{"compound": "Ba2PuTaO6", "space_group": "C2/m", "method": "r²SCAN", "volume of the unit cell (Z = 2) [Å³]": 314.4}
{"compound": "tetragonal BeIn16Ge7Te32", "space_group": "I-4, tetragonal", "method": "GGA-PBEsol", "cell volume V [Å³]": 3871, "number of formula units Z": 2, "volume per atom [Å³]": 34.56}
{"compound": "L10 AuCu", "space_group": "P4/mmm", "method": "GGA-PBEsol", "cell volume V [Å³]": 28.40, "number of formula units Z": 1, "volume per atom [Å³]": 14.20}
{"compound": "Na2ThSe3", "space_group": "C2/m", "method": "r2SCAN+rVV10", "unit cell volume (24 atoms) [Å³]": 644.6}